Calculated properties

Q: What does GGA-PBEsol give for Sn in Cmce, orthorhombic?
A: The conventional cell volume is 422.4 Å³ and the number of atoms in the cell is 16.

Q: What does r²SCAN give for CdBe2O3 in Pca21, orthorhombic?
A: The conventional cell volume is 647.3 Å³ and the number of formula units Z is 12.

Task: estimate the r²SCAN result for MnCu3 in P63/mmc, hexagonal.
Answer: conventional cell volume (8 atoms) 98.72 Å³ and volume per atom 12.34 Å³

Q: What does GGA-PBEsol give for AuIn2 in Fm-3m?
A: The conventional cell volume (Z = 4) is 277.5 Å³ and the volume per atom is 23.12 Å³.

Task: estimate the r²SCAN result for In8Ge3 in C2/m, monoclinic.
Answer: conventional cell volume (Z = 2) 530.1 Å³

Q: What does r²SCAN+D3(BJ)-ATM give for Sc6SiSe5 in C2/m, monoclinic?
A: The conventional cell volume (24 atoms) is 485.2 Å³.

Q: What does PBE+D3(BJ) give for In3P2As in I-4m2, tetragonal?
A: The conventional cell volume (Z = 2) is 316.4 Å³ and the volume per atom is 26.37 Å³.

Q: What does GGA-PBEsol give for Sc2NbPt6Ni3 in C2/m, monoclinic?
A: The conventional cell volume is 345.0 Å³, the number of atoms in the cell is 24 and the volume per atom is 14.38 Å³.

Q: What does GGA-PBEsol give for Cu4Ag in I4/m, tetragonal?
A: The conventional cell volume (Z = 2) is 124.7 Å³.

Task: estimate the HSE result for Rb2CaMgSb2 in P-4m2, tetragonal.
Answer: conventional cell volume 225.2 Å³ and number of atoms in the cell 6

Task: estimate the PET-OMat-S+D3(BJ) (machine-learned potential) result for Sb2Te3 in R-3m, rhombohedral.
Answer: conventional cell volume (hexagonal axes, 15 atoms) 479.0 Å³ and volume per atom 31.93 Å³

Task: estimate the GGA-PBE result for HfAu2 in I4/mmm, tetragonal.
Answer: conventional cell volume (6 atoms) 112.6 Å³ and volume per atom 18.76 Å³

Q: What does WC give for Al5P2As3 in I-4m2?
A: The conventional cell volume is 438.0 Å³ and the number of atoms in the cell is 20.

Q: What does r²SCAN give for ScCo2RuC in P4/mmm, tetragonal?
A: The conventional cell volume (5 atoms) is 59.35 Å³.

Task: estimate the GGA-PBEsol result for Al5SiS4 in I4/m, tetragonal.
Answer: conventional cell volume (Z = 2) 336.1 Å³

Q: What does DFT-LDA give for α-SnO in P4/nmm?
A: The conventional cell volume (4 atoms) is 65.74 Å³.